Computed values

When W on Sb's site in wurtzite-derived Mg2SbN3 [Cmc21] is calculated with r²SCAN with HSE06 band edges (remark: further charges may be stable), the transition level above valence band (+1/0) is 2.51 eV.

We ran r²SCAN with HSE06 band edges on Se_Ge in Ag₂BeGeSe₄ [I4̄] (remark: further charges may be stable) and found that its transition level above valence band (0/-1) is 1.27 eV, its transition level below conduction band (0/-1) is 0.43 eV, its transition level above valence band (-1/-2) is 1.55 eV and its transition level below conduction band (-1/-2) is 0.14 eV.

In the lab, CdS (P63mc) shows a defect level above the valence band of 260 meV (for Ag, acceptor). We ran r²SCAN+rVV10 with HSE06 band edges on Ag_Cd in wurtzite cadmium sulphide (remark: further charges may be stable) and found that its transition level above valence band (0/-1) is 0.91 eV and its transition level below conduction band (0/-1) is 1.32 eV.

When V vacancy in sulvanite-type Cu3VTe4 [P-43m] is calculated with r²SCAN+rVV10 with HSE06 band edges (remark: further charges may be stable), the transition level above valence band (+1/0) is 0.22 eV, the transition level below conduction band (+1/0) is 0.88 eV, the transition level above valence band (0/-1) is 0.53 eV, the transition level below conduction band (0/-1) is 0.56 eV, the transition level above valence band (-1/-2) is 0.80 eV and the transition level below conduction band (-1/-2) is 0.30 eV.

We ran DD-RSH-CAM on Feᵢ in trigonal yttrium oxyfluoride (remark: further charges may be stable) and found that its transition level above valence band (+4/+2) is 2.07 eV, its transition level below conduction band (+4/+2) is 6.46 eV, its transition level above valence band (+2/+1) is 5.14 eV, its transition level below conduction band (+2/+1) is 3.40 eV, its transition level above valence band (+1/0) is 7.51 eV and its transition level below conduction band (+1/0) is 1.03 eV.

We ran r²SCAN with HSE06 band edges on Nd_Zn in ZnSiAsP [I2₁2₁2₁] (remark: 4f levels left out) and found that its transition level above valence band (+1/0) is 1.61 eV, its transition level below conduction band (+1/0) is 0.21 eV, its transition level above valence band (0/-1) is 1.67 eV and its transition level below conduction band (0/-1) is 0.15 eV.

When V_F in RbZnBe₃F₉ [P6̄c2] (Wyckoff 12l, x/a = 0.08, y/b = 0.42, z/c = 0.12) is calculated with r²SCAN with HSE06 band edges, the transition level above valence band (+1/0) is 6.32 eV, the transition level below conduction band (+1/0) is 2.49 eV, the transition level above valence band (0/-1) is 6.48 eV and the transition level below conduction band (0/-1) is 2.32 eV.

We ran DFT-HSE06 on Mg_La in TlLaGeSe₄ [Pbca] and found that its transition level above valence band (+1/-1) is 0.37 eV and its transition level below conduction band (+1/-1) is 1.62 eV.

We ran DFT-HSE06 on the Ge_Si–Clᵢ center in c-silicon and found that its transition level above valence band (+1/0) is 1.08 eV and its transition level below conduction band (+1/0) is 0.06 eV.

We ran DFT-HSE06 on N_O in SrLaGaO₄ (strontium lanthanum gallate) [I4mm] (on the 4b lattice site at 0, 0.5, 0.15) (remark: further charges may be stable) and found that its transition level above valence band (+3/+2) is 1.42 eV, its transition level below conduction band (+3/+2) is 3.36 eV, its transition level above valence band (+2/+1) is 1.51 eV, its transition level below conduction band (+2/+1) is 3.27 eV, its transition level above valence band (+1/0) is 1.83 eV and its transition level below conduction band (+1/0) is 2.95 eV.

When interstitial Na in Na3OCl [Pm-3m] is calculated with DFT-HSE06, the transition level above valence band (+1/0) is 3.56 eV and the transition level below conduction band (+1/0) is 0.03 eV.

When Cl_S in Sr₂P₂S₆ [P2₁/c] (crystallographic site 4e, x/a = 0.36, y/b = 0.5, z/c = 0.26) is calculated with DFT-HSE06, the transition level above valence band (+1/-1) is 2.11 eV and the transition level below conduction band (+1/-1) is 2.17 eV.

When Cu_Sr in cubic STO is calculated with DFT-HSE06 (remark: The perfect crystal gains by a distortion that a defect or a carrier set off in another calculation, so it is probably unstable at 0 K, and these numbers are for the undistorted form), the transition level above valence band (+1/0) is 0.95 eV, the transition level below conduction band (+1/0) is 2.39 eV, the transition level above valence band (0/-1) is 2.48 eV and the transition level below conduction band (0/-1) is 0.85 eV.

We ran DFT-HSE06 on O vacancy in Sr2InTaO6 [P21/c] (site 4e at 0.33 0.23 0.04) (remark: further charges may be stable) and found that its transition level above valence band (+2/+1) is 3.20 eV, its transition level below conduction band (+2/+1) is 2.65 eV, its transition level above valence band (+1/0) is 3.22 eV and its transition level below conduction band (+1/0) is 2.63 eV.

We ran DD-RSH-CAM on V_O in Ag₂Ti₄O₉ [C2/m] (Wyckoff position 4i (0.48, 0, 0.14)) and found that its transition level above valence band (+2/0) is 2.31 eV, its transition level below conduction band (+2/0) is 1.94 eV and its transition level above valence band (0/-1) is 2.86 eV.

When Ba_Sc in BaSc₂Si₃O₁₀ [P2₁/m] is calculated with DD-RSH-CAM (remark: further charges may be stable), the transition level above valence band (0/-1) is 2.31 eV and the transition level below conduction band (0/-1) is 6.47 eV.

We ran DFT-r2SCAN on Sc_Hf in melt-quenched amorphous O₆₆.₆₇Hf₃₃.₃₃ (⟨…⟩ over sites) (remark: the same calculation in HSE06 failed its lab check; a learned potential made the glass) and found that its transition level above valence band (0/-1) is 0.40 eV.

When Hᵢ in pseudowollastonite-type barium germanate is calculated with r²SCAN with HSE06 band edges, the transition level above valence band (+1/-1) is 3.97 eV and the transition level below conduction band (+1/-1) is 1.44 eV.

We ran DFT-HSE06 on F_Te in CdZnTe₂ [P3m1] (at (0, 0, 0.38), Wyckoff 1a) and found that its transition level above valence band (+1/-1) is 1.30 eV and its transition level below conduction band (+1/-1) is 0.39 eV.

When Li_Zn in BaZn₂(AsO₄)₂ [P2₁/c] (crystallographic site 4e, x/a = 0.43, y/b = 0.08, z/c = 0.72) is calculated with r²SCAN with HSE06 band edges (remark: further charges may be stable), the transition level above valence band (0/-1) is 1.83 eV and the transition level below conduction band (0/-1) is 3.37 eV.

We ran DFT-HSE06 on Br_Se in Sc₂Se₂S [C2/m] and found that its transition level above valence band (+1/0) is 1.52 eV and its transition level below conduction band (+1/0) is 0.01 eV.

When a vacancy of Si next to interstitial O in zinc-blende SiGe [F-43m] (an ordered alloy) is calculated with DFT-r2SCAN (remark: v_Si–O_i(-1) can rearrange into a lower defect; v_Si–O_i(-2) can rearrange into a lower defect), the transition level above valence band (-1/-2) is 0.69 eV.

When C_P in MgHgSn₂P₄ [I4̄] is calculated with r²SCAN+rVV10 with HSE06 band edges, the transition level above valence band (0/-1) is 0.03 eV and the transition level below conduction band (0/-1) is 1.32 eV.

When N_B in hexagonal boron nitride is calculated with DFT-HSE06, the transition level above valence band (+1/0) is 1.98 eV and the transition level below conduction band (+1/0) is 3.57 eV.

As measured, InSb (F-43m) has a defect level above the valence band of 10 meV (for Zn, acceptor). As measured, InSb (phase not stated) has a defect level above the valence band of 9.1 meV (for Zn, 1.5 K, acceptor, infrared absorption). When Zn on In's site in wurtzite InSb [P63mc] is calculated with r²SCAN+rVV10 with HSE06 band edges, the transition level above valence band (0/-1) is 0.03 eV and the transition level below conduction band (0/-1) is 0.34 eV.

We ran DD-RSH-CAM on interstitial Ag in TmAgSe2 [P212121] (remark: 4f levels left out) and found that its transition level above valence band (+1/0) is 2.25 eV and its transition level below conduction band (+1/0) is 0.04 eV.

We ran PBE0 on the Al_Si–N_O center in HfSiO₄ (hafnium silicate) [I4₁/amd] (remark: Al_Si–N_O(+4) has rearranged away from the named sites) and found that its transition level above valence band (+4/+3) is 1.69 eV.

We ran DFT-HSE06 on interstitial O in inverse spinel Mg2SnO4 [Imma] (remark: further charges may be stable) and found that its transition level above valence band (+1/0) is 1.43 eV, its transition level below conduction band (+1/0) is 3.05 eV, its transition level above valence band (0/-2) is 3.89 eV and its transition level below conduction band (0/-2) is 0.59 eV.

When N on O's site in In2TeO6 [P321] (site 6g at 0.09 0.21 0.22) is calculated with DFT-HSE06, the transition level above valence band (+3/+2) is 0.58 eV, the transition level below conduction band (+3/+2) is 2.50 eV, the transition level above valence band (0/-1) is 2.53 eV and the transition level below conduction band (0/-1) is 0.56 eV.

We ran DFT-HSE06 on Mg_Sc in Sc₂TeS₂ [Immm] (remark: further charges may be stable) and found that its transition level above valence band (0/-1) is 0.01 eV and its transition level below conduction band (0/-1) is 1.52 eV.

When Y on Th's site in Rb2ThF6 [P-62m] is calculated with r²SCAN with HSE06 band edges (remark: further charges may be stable), the transition level above valence band (0/-1) is 2.93 eV and the transition level below conduction band (0/-1) is 5.79 eV.

We ran DFT-HSE06 on N_O in SiO₂ (silica) [I4̄2d] and found that its transition level above valence band (+1/0) is 1.21 eV, its transition level below conduction band (+1/0) is 6.50 eV, its transition level above valence band (0/-1) is 3.98 eV and its transition level below conduction band (0/-1) is 3.73 eV.